Compound  Symmetry  System  Functional  Remark  Formation energy [eV atom⁻¹]  experimental value
β-BeO  -  -  HSE06  -  -2.86  BeO (P63mc): formation enthalpy -610 kJ/mol (298 K)
Be2PN3  Cmc21  -  r²SCAN  -  -1.17  -
zinc iron nitride ZnFe7N2  I4/mmm  -  LDA  doubtful: it includes the strain energy of another functional's geometry  -0.12  -
HfZrSe3Te  Pm  -  rev-vdW-DF2  -  -1.23  -
BaSr3Y2O6  C2  -  vdW-DF-cx  doubtful: it includes the strain energy of another functional's geometry  -3.03  -
Ba2LaSbO6  Fm-3m  -  r²SCAN  -  -2.85  -
SrCu5  F-43m  -  AM05  doubtful: it includes the strain energy of another functional's geometry  0.11  -
WAl  Fd-3m  -  RPA@r2SCAN  doubtful: it includes the strain energy of another functional's geometry  -0.02  -
Sr4Ir4AlGaSi2  I4mm  -  r²SCAN  -  -0.72  -
Fe-Sn compound Fe2Sn  P-3m1  FM ordering  MS0  doubtful: it includes the strain energy of another functional's geometry  0.07  -
Sc2SbS  R-3m  -  HSE06  -  -1.53  -
Mn-Pt-Cu compound MnPt4Cu3  Pmmm  -  BEEF-vdW  doubtful: it includes the strain energy of another functional's geometry  -0.23  -
Ba-Sc-Rh-Bi compound Ba3ScRhBi4  P-4m2  -  r²SCAN  -  -0.82  -
orthorhombic Ag2SO4  Fddd  -  r2SCAN+rVV10  -  -1.01  formation enthalpy -715 kJ/mol (orthorhombic, 298 K)
barium tin arsenide BaSn2As2  R-3m  -  rev-vdW-DF2  -  -0.61  -
Ca2CdO3  Immm  -  TM  -  -2.44  -
CsYZnSe3  Cmcm  -  r2SCAN+D3  -  -1.67  -
cadmium vanadium bromide CdVBr4  C2/m  -  r2SCAN+U+rVV10  -  -1.12  -
cesium rhenium selenide Cs4Re6Se13  C2/c  -  HSE06  doubtful: it includes the strain energy of another functional's geometry  -0.78  -
Ti2Mo3  I4/mmm  -  r²SCAN  -  -0.09  -
MoRh6Sn  P4/mmm  -  TPSS  doubtful: it includes the strain energy of another functional's geometry  -0.31  -
Ba2InSbSe5  Cmc21  -  r2SCAN+rVV10  -  -1.40  -
mercury zinc telluride Hg2ZnTe3  Immm  -  r2SCAN+rVV10  -  -0.11  -
hexagonal ZnTe  P63mc  -  r2SCAN+rVV10  -  -0.53  ZnTe (F-43m): formation enthalpy -30 kcal/mol (298 K)
SbGaS2Se  Cm  -  HSE06  -  -0.40  -
rubidium sodium cadmium bromide RbNaCd2Br6  R3  -  r2SCAN+rVV10  -  -1.34  -
Ga2AlInN2As2  Pm  -  vdW-DF-cx  -  -0.43  -
Y5Ir4Ge10  P4/mbm  -  r²SCAN  -  -0.84  -
Ca2ZrSnPN3  Pm  -  GAM  -  -0.32  -
C2H6N4Se2  P21/c  -  PBEsol+D3(BJ)  doubtful: it includes the strain energy of another functional's geometry  -0.03  -
Mg-Pd-Sn compound Mg5PdSn  P4/mmm  -  r²SCAN  -  -0.25  -
tungsten manganese boride WMnB  Fmmm  -  r²SCAN  -  -0.22  -